Calculated properties

With r2SCAN, we obtain for Y₄CuBi in #11 a magnetic moment at the Cu site of 0.06 Bohr magnetons.
With r²SCAN+rVV10, we obtain for KAmS₂ in #166 a magnetic moment at the Am site of 5.88 Bohr magnetons and a magnetic moment at the S site of -0.12 Bohr magnetons.
With r2SCAN, we obtain for Ta₂Co₂RuIrZn₂ in #115 a magnetic moment at the Ru site of -0.20 Bohr magnetons and a magnetic moment at the Ir site of 0.13 Bohr magnetons.
Calculations on NiMn₂Te₄ in #227 with r2SCAN yield a magnetic moment at the Ni site of -0.83 Bohr magnetons, a magnetic moment at the Mn site of 3.92 Bohr magnetons and a magnetic moment at the Te site of -0.13 Bohr magnetons.
With r2SCAN, we obtain for CeZnSiH in #156 a magnetic moment at the Ce site of 0.92 Bohr magnetons.
With r2SCAN, we obtain for Sc₂Rh₄Pd₂B in #139 a magnetic moment at the Sc site of -0.04 Bohr magnetons, a magnetic moment at the Rh site of 0.23 Bohr magnetons and a magnetic moment at the Pd site of 0.14 Bohr magnetons.
With r²SCAN+rVV10, we obtain for C₂₆H₂₂CuN₄O₁₀ in #2 a magnetic moment at the Cu site of 0.68 Bohr magnetons.
Calculations on C₁₂H₈Br₂N₄Ni in #58 with r²SCAN+rVV10 yield a magnetic moment at the Ni site of 1.55 Bohr magnetons and a magnetic moment at the Br site of 0.12 Bohr magnetons.
Calculations on RbZnMoF₆ in #74 with r²SCAN+U yield a magnetic moment at the Mo site of 1.74 Bohr magnetons.
With r²SCAN+rVV10, we obtain for K₂HgPaI₆ in #146 a magnetic moment at the Pa site of 1.04 Bohr magnetons.
With r2SCAN, we obtain for Ba₁₂V₄O₁₉ in #12 a magnetic moment at the V site of 0.85 Bohr magnetons.
With r²SCAN+rVV10, we obtain for Cs2Ce2HfS6 in C2/m a magnetic moment at the Ce site of 0.99 Bohr magnetons.